DFT results

Task: estimate the r²SCAN result for orthorhombic NaYbAsS₄ in No. 40.
Answer: field gradient Vzz (Na) -0.77 ×10²¹ V/m², field gradient's asymmetry (Na) 0.11, quadrupole coupling size (Na) 1.94 MHz, highest NQR line (Na) 0.970 MHz, field gradient Vzz (As) 2.57 ×10²¹ V/m² and field gradient's asymmetry (As) 0.40

Task: estimate the r²SCAN result for Ru2HfGa in P4/mmm.
Answer: field gradient Vzz (Ru) -4.35 ×10²¹ V/m², field gradient's asymmetry (Ru) 0.00, quadrupole coupling size (Ru) 48.4 MHz, highest NQR line (Ru) 14.5 MHz, field gradient Vzz (Hf) 4.22 ×10²¹ V/m² and field gradient's asymmetry (Hf) 0.00

Q: What does r2SCAN+U give for RbCrMoF6 in C2/c?
A: The field gradient Vzz (Rb) is -4.97 ×10²¹ V/m², the field gradient's asymmetry (Rb) is 0.07, the quadrupole coupling size (Rb) is 16.0 MHz, the highest NQR line (Rb) is 8.03 MHz, the field gradient Vzz (Cr) is -7.30 ×10²¹ V/m² and the field gradient's asymmetry (Cr) is 0.24.

Q: What does r²SCAN give for hexagonal LaAu₅ in No. 191?
A: The field gradient Vzz (La) is 12.2 ×10²¹ V/m², the field gradient's asymmetry (La) is 0.00, the quadrupole coupling size (La) is 61.0 MHz and the highest NQR line (La) is 13.1 MHz.

Q: What does r2SCAN+rVV10 give for rhombohedral C₁₂H₂₈Br₁₂Cu₆N₄Pb in No. 148?
A: The field gradient Vzz (Pb) is -5.63 ×10²¹ V/m², the field gradient's asymmetry (Pb) is 0.00, the field gradient Vzz (Cu) is -1.01 ×10²¹ V/m², the field gradient's asymmetry (Cu) is 0.63, the quadrupole coupling size (Cu) is 5.35 MHz and the highest NQR line (Cu) is 2.84 MHz.

Q: What does r2SCAN+rVV10 give for orthorhombic InF in No. 62?
A: The field gradient Vzz (In) is -11.0 ×10²¹ V/m², the field gradient's asymmetry (In) is 0.37, the quadrupole coupling size (In) is 206 MHz, the highest NQR line (In) is 34.0 MHz, the field gradient Vzz (F) is -4.38 ×10²¹ V/m² and the field gradient's asymmetry (F) is 0.49.

Q: What does r²SCAN give for orthorhombic SrBeAs₂ in No. 42?
A: The field gradient Vzz (Sr) is -0.84 ×10²¹ V/m², the field gradient's asymmetry (Sr) is 0.37, the quadrupole coupling size (Sr) is 6.18 MHz, the highest NQR line (Sr) is 1.02 MHz and the field gradient Vzz (Be) is -0.01 ×10²¹ V/m².

Task: estimate the r²SCAN result for orthorhombic Ga₅Al in No. 65.
Answer: field gradient Vzz (Al) 0.69 ×10²¹ V/m², field gradient's asymmetry (Al) 0.41, quadrupole coupling size (Al) 2.46 MHz and highest NQR line (Al) 0.714 MHz

Task: estimate the r2SCAN+rVV10 result for orthorhombic Ca₂CdSb₂ in No. 36.
Answer: field gradient Vzz (Cd) 5.30 ×10²¹ V/m² and field gradient's asymmetry (Cd) 0.44

Task: estimate the r²SCAN result for tetragonal YNiRu₂C in No. 123.
Answer: field gradient Vzz (Ru) 7.48 ×10²¹ V/m², field gradient's asymmetry (Ru) 0.42, quadrupole coupling size (Ru) 83.2 MHz, highest NQR line (Ru) 24.2 MHz, field gradient Vzz (C) 1.16 ×10²¹ V/m² and field gradient's asymmetry (C) 0.00

Task: estimate the r²SCAN result for Mg4RuPtSi2 in P-6m2.
Answer: field gradient Vzz (Ru) -6.86 ×10²¹ V/m², field gradient's asymmetry (Ru) 0.00, quadrupole coupling size (Ru) 76.3 MHz and highest NQR line (Ru) 22.9 MHz

Task: estimate the r2SCAN+rVV10 result for tetragonal Tl₂BeSnTe₄ in No. 121.
Answer: field gradient Vzz (Sn) -1.19 ×10²¹ V/m², field gradient's asymmetry (Sn) 0.00, field gradient Vzz (Te) 42.1 ×10²¹ V/m² and field gradient's asymmetry (Te) 0.21

Q: What does r2SCAN+rVV10 give for AgAu2SiTe4 in I-42m?
A: The field gradient Vzz (Ag) is 4.92 ×10²¹ V/m², the field gradient's asymmetry (Ag) is 0.00, the field gradient Vzz (Si) is 0.11 ×10²¹ V/m², the field gradient's asymmetry (Si) is 0.00, the field gradient Vzz (Te) is 34.2 ×10²¹ V/m² and the field gradient's asymmetry (Te) is 0.50.

Task: estimate the r²SCAN result for trigonal HfMo₃Fe₈ in No. 156.
Answer: field gradient Vzz (Hf) 1.44 ×10²¹ V/m², field gradient's asymmetry (Hf) 0.00, quadrupole coupling size (Hf) 117 MHz and highest NQR line (Hf) 25.2 MHz

Q: What does r²SCAN give for YbMnIrGe2 in I-4m2?
A: The field gradient Vzz (Mn) is -1.11 ×10²¹ V/m², the field gradient's asymmetry (Mn) is 0.93, the quadrupole coupling size (Mn) is 8.89 MHz, the highest NQR line (Mn) is 2.38 MHz, the field gradient Vzz (Ge) is 5.40 ×10²¹ V/m² and the field gradient's asymmetry (Ge) is 0.83.

Task: estimate the r2SCAN+rVV10 result for orthorhombic LiTl₂HgCl₅ in No. 36.
Answer: field gradient Vzz (Li) 0.077 ×10²¹ V/m², quadrupole coupling size (Li) 0.075 MHz and highest NQR line (Li) 0.038 MHz

Task: estimate the r²SCAN result for tetragonal Sc₃Cu₂ in No. 127.
Answer: field gradient Vzz (Cu) -3.89 ×10²¹ V/m², field gradient's asymmetry (Cu) 0.79, quadrupole coupling size (Cu) 20.7 MHz and highest NQR line (Cu) 11.4 MHz

Q: What does r²SCAN give for Gd5Po2O10Cl3 in C2/m?
A: The field gradient Vzz (Po) is -76.2 ×10²¹ V/m² and the field gradient's asymmetry (Po) is 0.24.

Q: What does r²SCAN give for ZrTiAs2 in P63mc?
A: The field gradient Vzz (Zr) is -2.82 ×10²¹ V/m², the field gradient's asymmetry (Zr) is 0.00, the quadrupole coupling size (Zr) is 12.0 MHz, the highest NQR line (Zr) is 3.60 MHz, the field gradient Vzz (Ti) is -1.96 ×10²¹ V/m² and the field gradient's asymmetry (Ti) is 0.00.

Q: What does r2SCAN+rVV10 give for trigonal ordered BiTeBr₀.₅Cl₀.₅ in No. 156?
A: The field gradient Vzz (Br) is 4.34 ×10²¹ V/m², the field gradient's asymmetry (Br) is 0.00, the quadrupole coupling size (Br) is 32.4 MHz, the highest NQR line (Br) is 16.2 MHz, the field gradient Vzz (Cl) is -0.088 ×10²¹ V/m² and the field gradient's asymmetry (Cl) is 0.00.

Task: estimate the r²SCAN result for Y11In9Ga4 in Cmmm.
Answer: field gradient Vzz (Ga) -9.16 ×10²¹ V/m², field gradient's asymmetry (Ga) 0.12, quadrupole coupling size (Ga) 37.9 MHz and highest NQR line (Ga) 19.0 MHz

Task: estimate the r2SCAN+U result for Ra4YMn3O12 in R-3m.
Answer: field gradient Vzz (Y) 1.63 ×10²¹ V/m² and field gradient's asymmetry (Y) 0.00

Q: What does r2SCAN+rVV10 give for monoclinic CuOF₂ in No. 12?
A: The field gradient Vzz (Cu) is -18.1 ×10²¹ V/m², the field gradient's asymmetry (Cu) is 0.18, the quadrupole coupling size (Cu) is 96.2 MHz, the highest NQR line (Cu) is 48.4 MHz, the field gradient Vzz (O) is 14.3 ×10²¹ V/m² and the field gradient's asymmetry (O) is 0.02.

Q: What does r2SCAN+rVV10 give for triclinic C₂₆H₃₈CuN₄O₈ in No. 1?
A: The field gradient Vzz (Cu) is -6.67 ×10²¹ V/m², the field gradient's asymmetry (Cu) is 0.12, the quadrupole coupling size (Cu) is 35.5 MHz and the highest NQR line (Cu) is 17.8 MHz.

Task: estimate the r²SCAN result for rhombohedral Sc₄MgGa₃ in No. 166.
Answer: field gradient Vzz (Mg) -0.27 ×10²¹ V/m², field gradient's asymmetry (Mg) 0.00, quadrupole coupling size (Mg) 1.31 MHz and highest NQR line (Mg) 0.393 MHz

Task: estimate the r²SCAN result for cubic Tl₂UZrO₆ in No. 225.
Answer: field gradient Vzz (Tl) 0.00 ×10²¹ V/m², field gradient Vzz (U) 0.00 ×10²¹ V/m², field gradient Vzz (Zr) 0.00 ×10²¹ V/m², field gradient Vzz (O) 1.45 ×10²¹ V/m², field gradient's asymmetry (O) 0.00 and quadrupole coupling size (O) 0.900 MHz

Q: What does r²SCAN give for orthorhombic ScTi₄N₅ in No. 71?
A: The field gradient Vzz (Sc) is -2.22 ×10²¹ V/m², the field gradient's asymmetry (Sc) is 0.23, the quadrupole coupling size (Sc) is 11.8 MHz and the highest NQR line (Sc) is 2.52 MHz.

Task: estimate the r²SCAN result for orthorhombic Au₃Sb in No. 59.
Answer: field gradient Vzz (Sb) -8.53 ×10²¹ V/m², field gradient's asymmetry (Sb) 0.29, quadrupole coupling size (Sb) 112 MHz and highest NQR line (Sb) 33.0 MHz

Q: What does r²SCAN give for hexagonal BaPd₃Al₂ in No. 191?
A: The field gradient Vzz (Ba) is 12.5 ×10²¹ V/m², the field gradient's asymmetry (Ba) is 0.00, the quadrupole coupling size (Ba) is 71.4 MHz, the highest NQR line (Ba) is 35.7 MHz, the field gradient Vzz (Pd) is 6.62 ×10²¹ V/m² and the field gradient's asymmetry (Pd) is 0.68.

Task: estimate the r²SCAN result for Ti2Ta4C3P3 in C2/c.
Answer: field gradient Vzz (Ti) -0.65 ×10²¹ V/m², field gradient's asymmetry (Ti) 0.41, quadrupole coupling size (Ti) 3.88 MHz and highest NQR line (Ti) 0.817 MHz

Q: What does r2SCAN+U give for trigonal PbAcPuO₆ in No. 163?
A: The field gradient Vzz (Pb) is 10.6 ×10²¹ V/m², the field gradient's asymmetry (Pb) is 0.01, the field gradient Vzz (Ac) is 43.2 ×10²¹ V/m², the field gradient's asymmetry (Ac) is 0.00, the field gradient Vzz (O) is 5.17 ×10²¹ V/m² and the field gradient's asymmetry (O) is 0.16.

Q: What does r2SCAN+rVV10 give for trigonal HgGaPaBr₆ in No. 163?
A: The field gradient Vzz (Ga) is 0.168 ×10²¹ V/m², the field gradient's asymmetry (Ga) is 0.00, the quadrupole coupling size (Ga) is 0.696 MHz, the highest NQR line (Ga) is 0.348 MHz, the field gradient Vzz (Pa) is 2.42 ×10²¹ V/m² and the field gradient's asymmetry (Pa) is 0.00.